Li6Hg3In (space group #11) by G0W0 from r2SCAN -> lifetime of electrons at 2 eV by G0W0 5.8 fs, inelastic mean free path of electrons at 2 eV by G0W0 5.2 nm, inelastic mean free path of electrons at 5 eV by G0W0 1.05 nm, lifetime of holes at 2 eV by G0W0 3.7 fs, inelastic mean free path of holes at 2 eV by G0W0 1.8 nm
CsSr2As (space group R-3m), start: r²SCAN by G0W0 from r2SCAN -> lifetime of electrons at 2 eV by G0W0 1.5 fs, inelastic mean free path of electrons at 2 eV by G0W0 0.5 nm, lifetime of holes at 2 eV by G0W0 4.4 fs, inelastic mean free path of holes at 2 eV by G0W0 0.8 nm, inelastic mean free path of electrons at 5 eV by G0W0 0.3 nm
TiNiCu2 (space group #139) by G0W0 from r2SCAN -> lifetime of electrons at 2 eV by G0W0 2.8 fs, inelastic mean free path of electrons at 2 eV by G0W0 1.0 nm, inelastic mean free path of electrons at 5 eV by G0W0 0.8 nm, lifetime of holes at 2 eV by G0W0 7.1 fs, inelastic mean free path of holes at 2 eV by G0W0 1.2 nm
A15 Mo3Ga (space group Pm-3n) by G0W0 from r2SCAN -> lifetime of electrons at 2 eV by G0W0 10.3 fs, inelastic mean free path of electrons at 2 eV by G0W0 4.0 nm, inelastic mean free path of electrons at 5 eV by G0W0 1.2 nm, lifetime of holes at 2 eV by G0W0 11.7 fs, inelastic mean free path of holes at 2 eV by G0W0 3.8 nm
Ag4Au2Bi (space group Cmcm), start: r²SCAN by G0W0 from r2SCAN -> lifetime of electrons at 2 eV by G0W0 10.0 fs, inelastic mean free path of electrons at 2 eV by G0W0 8.7 nm, lifetime of holes at 2 eV by G0W0 11.5 fs, inelastic mean free path of holes at 2 eV by G0W0 6.5 nm, inelastic mean free path of electrons at 5 eV by G0W0 2.4 nm
LiAg2Ge (space group #225) by G0W0 from r2SCAN -> lifetime of electrons at 2 eV by G0W0 22.5 fs, inelastic mean free path of electrons at 2 eV by G0W0 14.0 nm, inelastic mean free path of electrons at 5 eV by G0W0 3.1 nm, lifetime of holes at 2 eV by G0W0 8.5 fs, inelastic mean free path of holes at 2 eV by G0W0 6.9 nm
Sc2Zn3 (space group #63) by G0W0 from r2SCAN -> lifetime of electrons at 2 eV by G0W0 3.6 fs, inelastic mean free path of electrons at 2 eV by G0W0 0.8 nm, inelastic mean free path of electrons at 5 eV by G0W0 0.3 nm, lifetime of holes at 2 eV by G0W0 2.5 fs, inelastic mean free path of holes at 2 eV by G0W0 1.4 nm
MgCdIn2 (space group F-43m) by G0W0 from r2SCAN -> lifetime of electrons at 2 eV by G0W0 10.5 fs, inelastic mean free path of electrons at 2 eV by G0W0 16.1 nm, inelastic mean free path of electrons at 5 eV by G0W0 3.4 nm, lifetime of holes at 2 eV by G0W0 8.7 fs, inelastic mean free path of holes at 2 eV by G0W0 10.7 nm
Al4Si (space group #166) by G0W0 from r2SCAN -> lifetime of electrons at 2 eV by G0W0 12.2 fs, inelastic mean free path of electrons at 2 eV by G0W0 18.8 nm, inelastic mean free path of electrons at 5 eV by G0W0 4.2 nm, lifetime of holes at 2 eV by G0W0 13.0 fs, inelastic mean free path of holes at 2 eV by G0W0 18.1 nm